β1-NiZn [No. 123] by r²SCAN -> reflectance at 450 nm 44 %, reflectance at 550 nm 57 %, reflectance at 633 nm 63 %, reflectance at 650 nm 63 %
Ir2MgSi [No. 225] by r²SCAN -> imaginary dielectric function ε2 (interband only) at 3 eV 14, imaginary dielectric function ε2 (interband only) at 5 eV 8.8
beta-CdP2 [P43212] by r²SCAN -> energy separation ΔE to the next valence band 0.13 eV
MgO3Si [No. 12], biaxial ε∥ = +0.8%, (001) plane by DD-RSH-CAM -> calculated smallest direct gap 9.042 eV; vs measured: unstrained MgO3Si (enstatite, Pbca): band gap 8.8 eV (300 K, normal-incidence specular reflectance)
rock-salt BaSe [Fm-3m], N on Se's site by HSE06 -> acceptor ionization energy (−/0) 1.84 eV, transition level ε(−/0) measured down from the CBM 0.96 eV
AgCdF6Rh [No. 102] by r²SCAN -> convex hull distance ΔE_hull 34 meV per atom, cohesive energy per atom 3.50 eV atom⁻¹, density ρ 5.52 g/cm^3
Pt5Rh4, thin (110)-oriented layer, roughly 12 Å in thickness, a {100} face of the cubic parent, outermost platinum substituted with nickel by LDA -> electronic density of states near the Fermi level (within about 0.2 eV) 1.917 states/eV per atom, spin polarisation in the vicinity of the Fermi level -0.19 %, maximum spin magnetic moment on a single atom 0.613 μ_B
CoCuNiZr [No. 47] by PBEsol+SOC -> electronic density of states near the Fermi level (within about 0.2 eV) 0.260 states/eV per atom
(H3O)CdCl3 [Pnma] by r²SCAN+rVV10 -> K/G 2.25, longitudinal wave speed cL 2.88 km s⁻¹, transverse sound velocity 1.52 km s⁻¹, Debye sound velocity vD 1.70 km s⁻¹, ΘD 199 K, glass limit of κ_lat 0.51 W/(m K)
Cd4HgS5 [R-3m] by MACE-MPA-0 (machine-learned potential) -> average volume per atom 21.1 Å³ per atom
FeHf [No. 221], double counting: fixed, bands: r2scan, kelvin: 600 by r²SCAN+DMFT at 600 K with a fixed double counting -> percentage of magnetic-ion-derived states at the poorer edge of the DMFT gap Eg, reported as 0 if Eg is zero or set by a wide band 0.00 %
Rh3Zn3Sb [R-3m] by r²SCAN -> ε′(633 nm) -8.8, imaginary part of the dielectric function at 633 nm 20
Ca2Sb [No. 139], at T = 600 K by r²SCAN+rVV10 -> 3rd-order/2nd-order force ratio in percent for thermal displacements with classical statistics 24, 4ph percentage of the scattering rate of heat-carrying modes 17, percentage contribution of tunneling to thermal conductivity 9
Ce2Hf3N6Pu [No. 12] by r²SCAN -> bandgap calculated with spin–orbit coupling (SOC) 0.00 eV
ordered W0.375Mo0.625 [No. 65] by r²SCAN -> D(EF) 0.46 per eV per atom
Ruddlesden–Popper O7Sr3Ti2, V_Sr center, site multiplicity 4, Wyckoff letter e, coordinates 0 0 0.18 by r²SCAN with HSE06 band edges -> unpaired electron number in the q = +3 state 1, unpaired electron number in the q = +2 state 0.00, unpaired electron number in the q = -1 state 1, unpaired electron number in the q = -2 state 0.00